Simulation summary

TaScN2 (P63/mmc) by HSE06 with spin-orbit coupling → energy gap Eg from HSE06 with spin-orbit interaction 0.16 eV, E_inv (HSE06, negative for inverted bands) 0.18 eV
rhombohedral perovskite AlLaO3, Ca–Mg complex (CaLa–MgAl) by PBE0 (remark: a level of Ca_La–Mg_Al may be missing) → binding energy Eb (> 0 is attractive) for Ca_La⁰ + Mg_Al⁰ -> (Ca_La-Mg_Al)⁰ 0.68 eV
Ba2IrO5 (Pnma), (001) surface, ending in Ba over O by r2SCAN meta-GGA → mean of the two principal surface stresses (tension positive) 0.7 N/m
Al2MoTi2 (Amm2) by DFT (PBEsol) → lowest zone-center optical phonon frequency (negative if imaginary) -120.0 cm^-1
Sc3YO6 (P21/m), O vacancy (VO), atomic position 2e: 0.47, 0.25, 0.1 by r2SCAN with HSE06 band edges (remark: further charges may be stable) → 0–0 transition energy for hole capture starting from charge state +1 3.30 eV, reorganisation energy λ for hole capture by a centre of charge +1 1.08 eV, mean energy of the phonons coupled to hole capture by a centre of charge +1 56 meV, Huang–Rhys factor S (lower bound, hole capture, q = +1) 19.2, crossing-point barrier for nonradiative multiphonon hole capture by the center in charge state +1 1.15 eV, luminescence band maximum for radiative capture of a hole by the defect with charge +1 2.22 eV
GaZn2PN4 (I-4) by DFT (PBEsol) → total (electronic + ionic) dielectric constant 10.3
Sr2RhAu3Sn4 (P-4m2) by r2SCAN meta-GGA → colour parameter L* 76, a* value 1, b* 5, CIELAB chroma C* 6
Na3SbS4 (I-43m) by HSE06+BSE → Eb (lowest direct exciton) 0.673 eV
SnCa2O4 (Pbam), Ni-for-Sn substitution (NiSn) by r2SCAN with HSE06 band edges (remark: further charges may be stable) → (+2/+1) charge transition level above the VBM 0.24 eV, (+2/+1) charge transition level below the CBM 4.26 eV, (+1/0) charge transition level above the VBM 0.73 eV, (+1/0) charge transition level below the CBM 3.76 eV, (0/-1) charge transition level above the VBM 2.26 eV, (0/-1) charge transition level below the CBM 2.24 eV
Mg4IrAg2 (R-3m) by r2SCAN meta-GGA → Ir 5d PDOS at EF (states/eV/Ir atom) 0.47, Ag 4d PDOS at EF (states/eV/Ag atom) 0.023
CoHf2Ge (Amm2) by r2SCAN meta-GGA → shortest Co–Ge distance 2.51 Å, shortest Hf–Co distance 2.64 Å
ZnIrBa2N (P4/mmm), uniaxial [110] strain of -1% by N12 (remark: without LO-TO splitting) → maximum zone-center phonon frequency (no LO-TO splitting) 854 cm^-1
V2NbTaO6 (R3) by r2SCAN+U → Ta-site Vzz -8.60 ×10²¹ V/m², (Vxx − Vyy)/Vzz at the Ta site 0.19, magnitude of the Ta quadrupole coupling constant 659 MHz, position of the highest-frequency peak in the tantalum NQR spectrum 141 MHz, Nb-site Vzz -8.50 ×10²¹ V/m², (Vxx − Vyy)/Vzz at the Nb site 0.28
AuYBaTeSe2 (Cmcm), (130) face, terminated by Au over Ba by r2SCAN+rVV10 → perpendicular relaxation of the outermost gold atoms away from the slab's central plane -0.47 Å
PdNi4 (Immm) by r2SCAN meta-GGA → Re(ε) at 633 nm -16, imaginary permittivity ε″ at 633 nm 21
Mg3SnP2Se2 (Pmc21) by r2SCAN meta-GGA → density ρ 3.34 g cm⁻³, E_hull (compound itself excluded from the hull) 8 meV atom⁻¹, cohesive energy (E_coh) 3.46 eV per atom
CoNi (Pmmn) by r2SCAN meta-GGA → Bader volume averaged over Co sites 10.5 Å³, Bader volume averaged over Ni sites 10.7 Å³
HgZn5S5Se (P3m1), -0.8% uniaxial strain along [0001] by DFT-LDA → V/N 20.0 Å³/atom
Ag3PSe4 (Pmn21), hole transport by HSE06 + spin-orbit coupling → thermopower at room temperature for a doping level of 1e+18 cm⁻³ 606 μV K⁻¹, thermopower at room temperature for a doping level of 1e+19 cm⁻³ 409 μV K⁻¹, thermopower at room temperature for a doping level of 1e+20 cm⁻³ 219 μV K⁻¹, thermopower at room temperature for a doping level of 1e+21 cm⁻³ 72 μV K⁻¹
ZnNbHf2 (P4/mmm) by r2SCAN meta-GGA → total DOS at the Fermi energy calculated with SOC 0.61 per eV per atom, cohesive energy per atom with spin-orbit coupling (SOC) 5.03 eV per atom
ZnPt14Nb (P4/mmm) by r2SCAN meta-GGA → Re(ε) at 633 nm -20, imaginary permittivity ε″ at 633 nm 36
ZnTl2F4 (I4/mmm) by DD-PBE0 → calculated electronic band gap 5.79 eV
Ru5VSc2Si2 (P4/mbm), 99Ru Mössbauer spectroscopy by r2SCAN meta-GGA → site-averaged isomer shift δIS (rel. to Ru metal) -0.21 mm/s
PrSbO4 (P21/c) by r2SCAN meta-GGA (remark: 4f levels left out) → convex hull distance ΔE_hull 8 meV atom⁻¹, density ρ 6.27 g cm⁻³, SOC-corrected formation energy -2.511 eV per atom